ScMg3Zn4 (I4/mmm, No. 139) | r2SCAN | unscreened plasma energy of free electrons 5.87 eV | least unscreened plasma energy over polarisations 5.80 eV | lowest plasmon 12.82 eV | plasmonic quality −ε1/ε2 at 633 nm 0.71 | sunlight absorbed by an opaque piece 29 % | daylight through a 10 nm film 22 %
ZrCuAu2 (Pmmn, No. 59) | r2SCAN | unscreened plasma energy of free electrons 4.66 eV | least unscreened plasma energy over polarisations 3.78 eV | lowest plasmon 12.10 eV | sunlight absorbed by an opaque piece 42 % | daylight through a 10 nm film 26 % | width of hyperbolic range 0.00 eV
Ca3Cu7Si4 (C2/m, No. 12) | r2SCAN | unscreened plasma energy of free electrons 3.86 eV | least unscreened plasma energy over polarisations 2.64 eV | lowest plasmon 14.43 eV | sunlight absorbed by an opaque piece 45 % | daylight through a 10 nm film 26 % | width of hyperbolic range 0.00 eV
V2WRu (P4/mmm, No. 123) | r2SCAN | unscreened plasma energy of free electrons 4.34 eV | least unscreened plasma energy over polarisations 3.99 eV | lowest plasmon 11.91 eV | sunlight absorbed by an opaque piece 35 % | daylight through a 10 nm film 12 % | width of hyperbolic range 0.00 eV